Calculated properties

r2SCAN+rVV10 predicts that amorphous Zr$_{29.1}$Ta$_{3.6}$O$_{67.3}$ (remark: a learned potential made the glass) has a mass density ρ$_{m}$ of 5.89 g cm⁻³.